First-principles data

HfF4 (space group P21/c), at 600 K by DFT-r2SCAN → median mean free path of heat-carrying phonons 10 nm, median group velocity of heat-carrying phonons 2.8 km s⁻¹, median heat-carrier lifetime 3.4 ps
FeIr3Zr2 (space group R-3m, no. 166) by DFT-r2SCAN → shear modulus μ 107 GPa, E-modulus 279 GPa, Poisson ratio 0.30, ρ 13.8 g cm⁻³, B 228 GPa, universal elastic anisotropy index 0.31
C2GeSiTa4 (space group P-6m2, no. 187) by DFT-r2SCAN → bare Drude plasma energy 4.57 eV, smallest principal value of unscreened ħω_p 4.39 eV, first (lowest) plasmon energy 21.37 eV, solar absorptance αs (opaque) 43 %, visible light transmission (VLT) through a 10 nm film 18 %, bandwidth of hyperbolic dispersion 0.00 eV
P6/mmm ScB2 (0001) grown on R3m InSe (0001) by r²SCAN+rVV10 → shortest film–substrate distance 2.53 Å, interfacial dipole -1.28 eV
CoIrLaSi2 (space group I-4m2, no. 119), neutral Si vacancy (V_Si), calculated in a cell of 25 atoms by r²SCAN-L → density of electronic states g(E) within roughly 0.4 eV on either side of the Fermi level 0.573 states/eV per atom
AgInLi2 (space group F-43m, no. 216) by DFT-r2SCAN → mean Bader atomic volume of lithium 3.9 Å³, mean Bader atomic volume of silver 30.5 Å³, mean Bader atomic volume of indium 31.8 Å³
CuHgBeAlTe4 (space group I-4), interstitial H by the study of a defect in DD-RSH-CAM (with r²SCAN+rVV10's lattice and size correction) → depth of the defect donor level below the conduction band edge (DD-RSH-CAM functional) 1.50 eV, defect acceptor ionization energy EA − EV from DD-RSH-CAM 0.57 eV, deepest defect level from the nearest band edge (DD-RSH-CAM) 0.57 eV, formation energy of interstitial H⁺ with the Fermi level at the valence band maximum (DD-RSH-CAM, H2 gas reference) 1.38 eV
Au5Zn6Ga (space group Cmmm) by DFT-r2SCAN → interband ε2 at 3 eV 9.1, interband ε2 at 5 eV 3.4
CuN3Zr2 (space group R-3m, no. 166) by DFT-r2SCAN → ρ 6.03 g cm⁻³, energy relative to the most stable decomposition products 36 meV/atom, atomisation energy per atom 6.31 eV/atom
Ca3Ir3Mg (space group Cmcm, no. 63) by DFT-r2SCAN → net magnetization 0.0 Bohr magnetons per atom
Nb2GaC MAX phase (space group P63/mmc) by DFT-r2SCAN → Ga quadrupolar coupling constant CQ (absolute value) 56.4 MHz, position of the highest-frequency peak in the gallium NQR spectrum 28.2 MHz, carbon electric field gradient (Vzz) 0.09 ×10²¹ V/m², electric field gradient asymmetry η at the carbon nucleus 0.00
InO4ScZn (space group R3m, no. 160) by DD-r²SCANH → theoretical Eg 4.1 eV
Hg3SeTe3Zn (space group Pmm2, no. 25), +0.8% biaxial strain parallel to (001) by PET-OMAD-S (machine-learned potential) → elastic strain energy 0.477 meV/atom, average in-plane normal stress (+ tensile, − compressive) 0.302 GPa
CCl6Cs7N (space group P1, no. 1) by DFT-r2SCAN → net magnetization 0.0 Bohr magnetons per atom
Mo11O48SbTcZr5 (space group Cm, no. 8) by DFT-HSE06 → theoretical minimum direct energy gap 2.38 eV, theoretical SOC-corrected band gap 2.36 eV
LiGaS2 (space group Pna21) by DFT-r2SCAN → εs 7